Task: estimate the r²SCAN result for Ba4SrAl6 (space group P-6m2, No. 187).
Answer: CIELAB lightness L* 75, CIE 1976 a* coordinate 2, b* 2 and colour coordinate C* (CIELAB) 3

Task: estimate the SCAN result for HfPd (space group P4/nmm, No. 129).
Answer: DOS near E_F (about ±0.2 eV) 0.826 states/eV per atom and ⟨v_F⟩ 2.792 10⁵ m/s

Task: estimate the r²SCAN result for MgPd5P2 (space group Immm).
Answer: elastic constant C44 42.5 GPa, elastic constant C55 8.2 GPa and elastic constant C66 55.9 GPa

Task: estimate the r²SCAN result for Hf2N (space group P-3m1, No. 164).
Answer: Tc with μ* = 0.10 4.0 K and Tc with μ* = 0.16 1.7 K

Task: estimate the PBE0 result for a complex of an yttrium-on-zirconium substitution and a carbon-on-oxygen substitution in monoclinic ZrO2 (remark: the host may rearrange around C_O(+4)).
Answer: complex binding energy for C_O^•••• + Y_Zr′ -> (C_O-Y_Zr)^••• (energy cost of separating the pair) 1.31 eV

Q: What does r²SCAN give for PtF4 (space group Fdd2)?
A: The NLO coefficient d_powder is 13.1 pm/V, the largest nonlinear optical coefficient d with fundamental and second harmonic polarised in the same direction is 16.9 pm/V and the Miller's delta is 0.735 pm/V.

Q: What does r²SCAN give for Y3TcO7 (space group C2221, No. 20)?
A: The incompressibility is 153 GPa.

Task: estimate the r²SCAN result for Cu3Au2Be2 (space group C2/m, No. 12).
Answer: C_abs/V of a small sphere in water (400–700 nm) 22 μm²/μm³ and C_abs/V of a small sphere in water (700–1350 nm) 2.7 μm²/μm³